1. GdVB₄ (No. 55): r²SCAN states at the Fermi level 0.21 per eV per atom
2. CuMnGaTe₄ (No. 91): r2SCAN+rVV10 field gradient Vzz (Cu) 0.50 ×10²¹ V/m², field gradient's asymmetry (Cu) 0.35, quadrupole coupling size (Cu) 2.65 MHz, highest NQR line (Cu) 1.35 MHz, field gradient Vzz (Mn) -0.27 ×10²¹ V/m², field gradient's asymmetry (Mn) 0.02
3. SiC (No. 156), vanadium at the Si position, Wyckoff site 1b, x = 1/3, y = 2/3, z = 0.6: r2SCAN with HSE06 band edges emission width at 300 K (hole capture at charge 0) 0.42 eV
4. cubic Dy₂O₃: HSE (remark: 4f levels left out) computed least direct gap 5.50 eV [experiment: band gap 5.0 eV]
5. LaNi₂Ga₅ (No. 71): GGA-PBEsol volume 16.5 Å³ per atom
6. CuFeRhS₄ (No. 91): r²SCAN net moment 0.00 μB per atom
7. ScZr₂Si₂ (No. 127): r²SCAN electrons per atom (filled shells, Sc 3d) 1.8, band centre from the Fermi level (filled shells, Sc 3d) -1.33 eV, electrons per atom (filled shells, Zr 4d) 3.2, band centre from the Fermi level (filled shells, Zr 4d) -1.86 eV, electrons per atom (filled shells, Si 3p) 3.0, band centre from the Fermi level (filled shells, Si 3p) -2.88 eV
8. LaPtSbO₆ (No. 149), biaxially strained by +1.6% in the (0001) plane: GGA-PBEsol (remark: without LO-TO splitting) top optical phonon 654 cm⁻¹
9. MgIn₂Te₂Se₂ (No. 5), valence-band holes: r2SCAN with spin–orbit coupling highest power factor over relaxation time (300 K) 14 ×10¹⁰ W/(m K² s), highest power factor over relaxation time (600 K) 33 ×10¹⁰ W/(m K² s), highest power factor over relaxation time (900 K) 47 ×10¹⁰ W/(m K² s)
10. ErCo2B2 (I4/mmm), (001) surface, no spin: r²SCAN surface energy 2.11 J/m²
11. La₅O₄(TeO₃)₂I₃ (No. 12): r²SCAN field gradient Vzz (Te) -46.4 ×10²¹ V/m², field gradient's asymmetry (Te) 0.16
12. DyMg₂Cu₉(101̄3) surface (No. 194): r²SCAN surface energy 1.53 J/m²
13. Ca2MgGe2 (P4/mbm): r²SCAN largest atomic moment 0.04 μB, magnetisation 0.04 T, size of the spin polarisation at Fermi level 23 %
14. Pb₂B₂O₅ (No. 1), Bi_Pb defect, 1a site at (0.75, 0.49, 0.17): r2SCAN with HSE06 band edges (remark: further charges may be stable) transition level above valence band (+1/0) 2.91 eV, transition level below conduction band (+1/0) 0.85 eV, transition level above valence band (0/-1) 2.93 eV, transition level below conduction band (0/-1) 0.84 eV
15. Cu₂ZnSnS₃Se (No. 1), Te_S defect (site 2 of 3), on 1 of 12 sublattice sites: r²SCAN lattice constant a 5.529 Å, lattice constant b 5.531 Å, lattice constant c 6.767 Å, mean distance from the doped site to its 4 nearest neighbours 2.601 Å, change in volume per atom 2.486 %
16. fcc Pt(111)/orthorhombic PdGe(011) stack: r2SCAN+rVV10 work of separation 3.14 J/m², shortest distance across 2.33 Å, contact potential 1.09 eV
17. SrLaAu₂Ge₂ (No. 44): r²SCAN energy of formation -0.85 eV per atom
18. SrNiSn₂Ge (No. 107): r²SCAN states at Fermi level with spin-orbit coupling 0.30 per eV per atom
19. ZnInGaO4 (R3m), Pt on In's site: r2SCAN with HSE06 band edges (remark: further charges may be stable) emission width at 300 K (hole capture at charge 0) 0.68 eV
20. KCeNbO₅ (No. 15): r²SCAN volume 17.8 Å³ per atom
21. ZnSe₂O₅ (No. 15): r²SCAN mean longitudinal polar phonon 49 meV
22. AgNO₃ (No. 161), F_O defect: DD-RSH-CAM (remark: further charges may be stable) transition level above valence band (+1/-1) 2.67 eV, transition level below conduction band (+1/-1) 3.25 eV
23. TlYP₂S₆ (No. 4): r²SCAN volume 24.1 Å³ per atom
24. CrPt₉Ag₂ (No. 123), collinear AFM, moments changing sign from one (110) plane to the next: r²SCAN volume 15.4 Å³ per atom
25. Mg₃Pd₄Ga₄ (No. 71): r²SCAN width of hyperbolic range 0.00 eV, mean interband ε2 from 800 to 2500 nm 57
26. Ti4Ru3Al (Pmmm): r²SCAN colour CIELAB (L*) 80, colour CIELAB (a*) 1, colour CIELAB (b*) 0.00, colour CIELAB (C*) 1
27. C₆H₁₈Cl₂CoN₁₈O₄ (No. 1): r2SCAN+rVV10 electrons per atom (filled shells, Co 3d) 7.5, band centre from the valence band top (filled shells, Co 3d) -1.46 eV, electrons per atom (filled shells, C 2p) 1.9, band centre from the valence band top (filled shells, C 2p) -7.02 eV, electrons per atom (filled shells, O 2p) 4.6, band centre from the valence band top (filled shells, O 2p) -5.54 eV
28. hexagonal BN, Fe_B defect: HSE transition level above valence band (+1/0) 0.62 eV, transition level below conduction band (+1/0) 4.90 eV, transition level above valence band (0/-1) 3.63 eV, transition level below conduction band (0/-1) 1.89 eV, transition level above valence band (-1/-2) 5.29 eV, transition level below conduction band (-1/-2) 0.23 eV
29. Y(OH)₂I (No. 11): r2SCAN+rVV10 hole mass (along b) 0.25 m_e, hole mass (at 8° from a) 1.9 m_e, hole mass (at 8° from the normal to the ab plane) 5.4 m_e
30. Mg₆SnAl (No. 123), with the lattice vectors of Mg₆GaAl: r²SCAN density of states within about 0.2 eV of the Fermi level 0.381 states/eV per atom, shear modulus (Hill average) 31.09 GPa, Young's modulus (Hill average) 79.51 GPa, elastic constant C11 101.1 GPa, elastic constant C12 38.88 GPa, elastic constant C13 38.59 GPa
31. Ag₆(TeO₆)(O₂) (No. 148): r²SCAN bulk over shear modulus 4.21, longitudinal sound speed 2.90 km/s, transverse sound speed 1.23 km/s, mean sound speed 1.39 km/s, Debye temperature 173 K, minimum lattice thermal conductivity 0.52 W/(m K)
32. ScCoSi (Pnma): r2SCAN+rVV10 volume 14.4 Å³ per atom